Simulation summary

Compound  Space group  Case  Functional  Remark  Result  measured
TiFeAs  P4/nmm  double counting: fixed, kelvin: 600  PBEsol+DMFT at 600 K with a fixed double counting, paramagnetic  -  band gap of the paramagnetic state from DMFT 0.0 eV; m*/m$_{DFT}$ from DMFT 2.7; γ$_{DMFT}$ per f.u. 31.8 mJ/(mol K²); maximum persistent local moment μ$_{loc}$ (one Cartesian component, paramagnetic DMFT) 1.3 Bohr magnetons; largest instantaneous local magnetic moment along one axis from DMFT 2.09 Bohr magnetons  -
NaRuO$_{2}$  Fd-3m  double counting: following, kelvin: 600  PBEsol+DMFT at 600 K, paramagnetic  -  band gap of the paramagnetic state from DMFT 0.0 eV; m*/m$_{DFT}$ from DMFT 2.8; γ$_{DMFT}$ per f.u. 84.1 mJ/(mol K²); maximum persistent local moment μ$_{loc}$ (one Cartesian component, paramagnetic DMFT) 0.8 Bohr magnetons; largest instantaneous local magnetic moment along one axis from DMFT 1.38 Bohr magnetons  -
NaCo4O8  I4/m, No. 87  double counting: following, kelvin: 600  PBEsol+DMFT at 600 K, paramagnetic  -  band gap of the paramagnetic state from DMFT 0.0 eV; m*/m$_{DFT}$ from DMFT 1.9; γ$_{DMFT}$ per f.u. 97.6 mJ/(mol K²); maximum persistent local moment μ$_{loc}$ (one Cartesian component, paramagnetic DMFT) 0.5 Bohr magnetons; largest instantaneous local magnetic moment along one axis from DMFT 1.46 Bohr magnetons  -
rhombohedral titanium(III) fluoride  -  double counting: following, kelvin: 600  PBEsol+DMFT at 600 K, paramagnetic  -  band gap of the paramagnetic state from DMFT 2.6 eV; maximum persistent local moment μ$_{loc}$ (one Cartesian component, paramagnetic DMFT) 1.0 Bohr magnetons; largest instantaneous local magnetic moment along one axis from DMFT 1.20 Bohr magnetons  -
Fe$_{4}$BeB  P4/mcc  double counting: fixed, kelvin: 1200  PBEsol+DMFT at 1200 K with a fixed double counting, paramagnetic  -  band gap of the paramagnetic state from DMFT 0.0 eV; m*/m$_{DFT}$ from DMFT 2.1; γ$_{DMFT}$ per f.u. 75.9 mJ/(mol K²); maximum persistent local moment μ$_{loc}$ (one Cartesian component, paramagnetic DMFT) 1.3 Bohr magnetons; largest instantaneous local magnetic moment along one axis from DMFT 2.08 Bohr magnetons  -
Li$_{5}$Co$_{3}$O$_{8}$  R-3m  double counting: fixed, kelvin: 600  PBEsol+DMFT at 600 K with a fixed double counting, paramagnetic  -  band gap of the paramagnetic state from DMFT 0.0 eV; maximum persistent local moment μ$_{loc}$ (one Cartesian component, paramagnetic DMFT) 0.6 Bohr magnetons; largest instantaneous local magnetic moment along one axis from DMFT 1.37 Bohr magnetons  -
HfNi$_{4}$As$_{2}$  P4$_{2}$/mnm  -  PBEsol+DMFT at 600 K with a fixed double counting, paramagnetic  -  band gap of the paramagnetic state from DMFT 0.0 eV; m*/m$_{DFT}$ from DMFT 1.4; γ$_{DMFT}$ per f.u. 20.5 mJ/(mol K²); largest instantaneous local magnetic moment along one axis from DMFT 0.99 Bohr magnetons; maximum persistent local moment μ$_{loc}$ (one Cartesian component, paramagnetic DMFT) 0.1 Bohr magnetons  -
ErMnC$_{2}$  Amm2  double counting: fixed, kelvin: 600  PBEsol+DMFT at 600 K with a fixed double counting, paramagnetic  4f levels left out; 4f moments left out  band gap of the paramagnetic state from DMFT 0.0 eV; m*/m$_{DFT}$ from DMFT 3.2; γ$_{DMFT}$ per f.u. 21.0 mJ/(mol K²); DMFT local moment m$_{loc}$ on long timescales 1.6 Bohr magnetons; instantaneous local moment (DFT+DMFT) 2.44 Bohr magnetons  -
CaCoO$_{2}$  Fd-3m  double counting: following, kelvin: 600  PBEsol+DMFT at 600 K, paramagnetic  -  band gap of the paramagnetic state from DMFT 4.4 eV; maximum persistent local moment μ$_{loc}$ (one Cartesian component, paramagnetic DMFT) 2.9 Bohr magnetons; largest instantaneous local magnetic moment along one axis from DMFT 2.91 Bohr magnetons  -
Ti$_{2}$Mn$_{2}$AlC$_{3}$  P6$_{3}$/mmc  double counting: fixed, kelvin: 600  PBEsol+DMFT at 600 K with a fixed double counting, paramagnetic  -  band gap of the paramagnetic state from DMFT 0.0 eV; m*/m$_{DFT}$ from DMFT 2.8; γ$_{DMFT}$ per f.u. 46.0 mJ/(mol K²); maximum persistent local moment μ$_{loc}$ (one Cartesian component, paramagnetic DMFT) 1.3 Bohr magnetons; largest instantaneous local magnetic moment along one axis from DMFT 2.27 Bohr magnetons  -
NiV$_{2}$Se$_{4}$  C2/m  double counting: fixed, kelvin: 600  PBEsol+DMFT at 600 K with a fixed double counting, paramagnetic  -  band gap of the paramagnetic state from DMFT 0.0 eV; m*/m$_{DFT}$ from DMFT 2.8; γ$_{DMFT}$ per f.u. 53.3 mJ/(mol K²); maximum persistent local moment μ$_{loc}$ (one Cartesian component, paramagnetic DMFT) 1.5 Bohr magnetons; largest instantaneous local magnetic moment along one axis from DMFT 2.29 Bohr magnetons  -
Mn$_{3}$P$_{4}$  C2/m  double counting: fixed, kelvin: 600  PBEsol+DMFT at 600 K with a fixed double counting, paramagnetic  -  band gap of the paramagnetic state from DMFT 0.0 eV; maximum persistent local moment μ$_{loc}$ (one Cartesian component, paramagnetic DMFT) 1.6 Bohr magnetons; largest instantaneous local magnetic moment along one axis from DMFT 2.35 Bohr magnetons  -
SrCrTeO$_{6}$  C2  u: 7.5, double counting: following, kelvin: 600  PBEsol+DMFT at 600 K with U = 7.5 eV, paramagnetic  -  band gap of the paramagnetic state from DMFT 0.3 eV; maximum persistent local moment μ$_{loc}$ (one Cartesian component, paramagnetic DMFT) 2.0 Bohr magnetons; largest instantaneous local magnetic moment along one axis from DMFT 2.34 Bohr magnetons  -
Cr3Si-type Ti$_{3}$Pt  -  double counting: fixed, kelvin: 600  PBEsol+DMFT at 600 K with a fixed double counting, paramagnetic  -  band gap of the paramagnetic state from DMFT 0.0 eV; m*/m$_{DFT}$ from DMFT 1.2; γ$_{DMFT}$ per f.u. 15.8 mJ/(mol K²); maximum persistent local moment μ$_{loc}$ (one Cartesian component, paramagnetic DMFT) 0.2 Bohr magnetons; largest instantaneous local magnetic moment along one axis from DMFT 1.64 Bohr magnetons  Ti3Pt (A15, Pm-3n): band gap = 0 eV (a metal, no gap)
Heusler Co$_{2}$NbGa  -  double counting: fixed, kelvin: 600  PBEsol+DMFT at 600 K with a fixed double counting, paramagnetic  -  band gap of the paramagnetic state from DMFT 0.0 eV; m*/m$_{DFT}$ from DMFT 2.1; γ$_{DMFT}$ per f.u. 28.8 mJ/(mol K²); maximum persistent local moment μ$_{loc}$ (one Cartesian component, paramagnetic DMFT) 0.6 Bohr magnetons; largest instantaneous local magnetic moment along one axis from DMFT 1.69 Bohr magnetons  -
MnBe$_{3}$  P4/mmm  -  PBEsol+DMFT at 600 K with a fixed double counting, paramagnetic  -  band gap of the paramagnetic state from DMFT 0.0 eV; m*/m$_{DFT}$ from DMFT 2.5; γ$_{DMFT}$ per f.u. 28.6 mJ/(mol K²); instantaneous local moment (DFT+DMFT) 1.91 Bohr magnetons; DMFT local moment m$_{loc}$ on long timescales 0.9 Bohr magnetons  -